Task: estimate the r2SCAN result for monoclinic CaN3W in C2/m.
Answer: VB1–VB2 splitting 0.84 eV

Task: estimate the r2SCAN result for monoclinic As2AuBi in C2/m.
Answer: unscreened plasma energy of the conduction electrons 6.22 eV, lowest of the three principal unscreened plasma energies 5.52 eV, lowest bulk plasmon energy 16.68 eV, plasmonic quality factor −ε_1/ε_2 at 633 nm 0.25, solar absorptivity of the opaque material 37 % and visible transmittance T_vis at a film thickness of 10 nm 24 %

Task: estimate the r2SCAN result for orthorhombic B3FeNb in Cmcm.
Answer: 4d-projected local density of states at the Fermi level per eV per niobium atom 0.45, 3d-projected local density of states at the Fermi level per eV per iron atom 0.82 and 2p-projected local density of states at the Fermi level per eV per boron atom 0.062

Task: estimate the Eliashberg theory (on r²SCAN's linear response, with PBEsol's spin-orbit correction) result for orthorhombic BIrRh in Pnma.
Answer: r2SCAN electronic specific heat coefficient γ, including any spin-orbit correction 4.74 mJ/(mol K²), r2SCAN superconducting critical temperature from the anisotropic Eliashberg equations with any spin–orbit coupling (SOC) correction applied 0.0 K, electron-phonon coupling constant 0.34, r2SCAN-based isotropic Migdal–Eliashberg critical temperature corrected for spin-orbit interaction where applicable 0.0 K, λ_ep⟨(ħω)²⟩ in r²SCAN, including any correction for spin–orbit coupling 230 meV² and Allen–Dynes logarithmic average frequency 17.7 meV

Task: estimate the PBEsol+D3(BJ)-ATM result for N substituting for O (next to 2 Sc and 1 W) in Sc2WBiO8 in Cmmm (1 in 16).
Answer: N(E) within ~0.4 eV of E_F 0.149 states/eV per atom

Task: estimate the HSE06 result for trigonal At3Cs2Na in P-3m1.
Answer: calculated bandgap 3.65 eV

Task: estimate the LDA result for rhombohedral La6MoO12 in R-3.
Answer: harmonic average of the effective mass of holes over crystal directions 2.837 m_e

Task: estimate the r2SCAN result for monoclinic F7H5K2 in P2_1/c.
Answer: m_e* at 2° from the (100) plane normal 0.59 m_e and effective electron mass m*_e (⊥ to that direction) 0.61 m_e

Q: What does PBEsol give for orthorhombic Ag4CuRuSc4 in Cmmm?
A: The average volume per atom is 17.3 Å³ per atom.

Q: What does r2SCAN give for Ru-99 Mossbauer data on tetragonal B2GaRu5Ta2 in P4/mbm?
A: The ⟨δ⟩ relative to Ru metal is -0.23 mm/s.

Task: estimate the r2SCAN result for monoclinic Ag2In2S6Si in Cc.
Answer: maximum squared thickness-shear coupling factor 2.7 %, maximum e_31,f 0.23 C m⁻² and energy harvesting figure of merit in the optimum orientation 0.6 GPa

Task: estimate the r²SCAN+rVV10 result for cubic Ba4P2S in Fd-3m (at a temperature of 300 K).
Answer: 50% quantile of the κ_L-weighted phonon frequency distribution for a 100 nm grain size 44 1/cm and 90% quantile of the κ_L-weighted phonon frequency distribution for a 100 nm grain size 97 1/cm

Q: What does the RPA on formation and cohesion (on r²SCAN's orbitals) give for Ta2NbOs in Fm-3m?
A: The E_coh (RPA) is 8.27 eV atom⁻¹ and the RPA-calculated E_form is -0.328 eV atom⁻¹.

Q: What does r2SCAN give for monoclinic As4Hf3Ni3Pd in Pm?
A: The total DOS at the Fermi energy calculated with SOC is 0.12 per eV per atom.

Q: What does r2SCAN give for Ag5Ga2Sn in Immm?
A: The calculated bandgap is 0.00 eV.

Experimentally, unstrained BaTiO3 (P4mm) has an electronic permittivity of 5.8 (square of refractive index). Experimentally, unstrained BaTiO3 (orthorhombic, Amm2) has a refractive index of 2.395 (at 589 nm, least principal value).
Q: What does PBEsol give for BaTiO3 in Amm2 (+4.5% shear strain between [010] and [001])?
A: The lowest optical-branch frequency at the BZ center (negative for an imaginary mode) is -81.16 1/cm, the one-third of the trace of the high-frequency dielectric tensor is 6.077 and the n_avg (long-wavelength limit, mean over directions) is 2.465.

Q: What does r2SCAN give for tetragonal Ba2In3MgPd4 in P-4m2?
A: The Fermi-level density of states is 0.55 per eV per atom.

Q: What does r2SCAN give for monoclinic Ag2AuCa8 in C2/m?
A: The 3d-projected local density of states at the Fermi level per eV per calcium atom is 0.58, the 4d-projected local density of states at the Fermi level per eV per silver atom is 0.024 and the 5d-projected local density of states at the Fermi level per eV per gold atom is 0.023.

Q: What does r2SCAN give for orthorhombic F4Ir in Fdd2?
A: The root-mean-square displacement of Ir along one axis at 298 K is 0.093 Å and the root-mean-square displacement of F along one axis at 298 K is 0.127 Å.

Q: What does r²SCAN+rVV10 give for monoclinic Hf2MnNa2Se6 in C2/m?
A: The hole effective mass along b is 1.5 m_e, the effective mass of holes at 5° to the a-axis is 3.0 m_e and the valence-band hole effective mass at an angle of 5° to the reciprocal axis c* is 14 m_e.

Task: estimate the PET-MAD-S 1.6 (machine-learned potential) result for monoclinic CHfMgNb in P2/c (m/n superlattice, m = 2, n = 2).
Answer: G_Hill 64.32 GPa, Young's modulus E in the Hill approximation 157.7 GPa, Poisson's ratio ν_H in the Hill approximation 0.226, polycrystalline P-wave velocity 4.878 km/s, transverse sound velocity v_t of the polycrystalline aggregate 2.904 km/s and θ_D from elastic constants 374.1 K

Task: estimate the r²SCAN with spin–orbit coupling result for monoclinic H4Mg2Ni in C2/c.
Answer: intrinsic σ/τ along the most conductive axis at 900 K 0.00019 ×10¹⁸ per Ω m s, undoped σ/τ along the second-best conducting axis at 900 K 0.00016 ×10¹⁸ per Ω m s and smallest eigenvalue of the σ/τ tensor at zero doping and 900 K 0.00013 ×10¹⁸ per Ω m s

Task: estimate the r²SCAN+rVV10 result for WBi in P4/nmm.
Answer: net magnetization 0.00 μ_B/atom

Task: estimate the r2SCAN result for orthorhombic Cs2V2O6·H2O in Pbcm.
Answer: mean Cs on-site force constant 29 N/m, mean V on-site force constant 803 N/m, mean O on-site force constant 293 N/m and mean H on-site force constant 269 N/m